Calculated properties

[Boltzmann equation in r2SCAN+U] Cu2V2O7 (copper vanadium oxide) [#2]: share of the lattice thermal conductivity that is tunnelling between modes at 300 K by the Boltzmann equation in r2SCAN+U = 21.08 %, mean width of the phonons, as a share of their frequency, at 300 K by the Boltzmann equation in r2SCAN+U = 3.36 %